Simulation summary

## KEuMo₂O₈ (potassium europium double molybdate) [P-1, #2]
r²SCAN results
site moments (Eu): 5.95 μB

## Mn₂NaO₄ [Pnma, #62]
r2SCAN+U results
volume: 10.1 Å³/atom

## monoclinic ZrO2 [P21/c], Nb on Zr's site next to a vacancy of O
r²SCAN results
lowest energy found relative to the nearest pair (charge +3, 4.91 Å apart): -0.03 eV
lowest energy found relative to the nearest pair (charge +3, 5.02 Å apart): -0.03 eV

## CsLaMgTe3 [Cmcm]
r2SCAN+rVV10 results
remark: another defect is cheaper
energy of the cheapest swap of two unlike atoms: 1.84 eV

## Cu₂Se₂SnTe₂Zn(1-10) slab [P1, #1]
r²SCAN results
remark: may be polar
surface energy: 0.41 J/m2

## F₈SnY₂ [C2/m, #12]
r²SCAN results
remark: has imaginary modes
electronic permittivity: 2.93
refractive index: 1.71
birefringence: 0.058
reflectance below the gap: 0.069
electronic polarisability: 13.4 Å³ per formula unit
highest polar longitudinal frequency: 494 cm-1

## BaCaZnN2 [I4mm]
HSE results
volume: 19.8 Å³/atom

## Al₂Co₃Mo₃ [R32, #155]
GGA-PBEsol results
elastic constant C33: 336.6 GPa
elastic constant C44: 68.64 GPa
Poisson's ratio (Hill average): 0.372
longitudinal speed of sound in a polycrystal: 6.025 km/s
transverse speed of sound in a polycrystal: 2.720 km/s
elastic Debye temperature: 387.5 K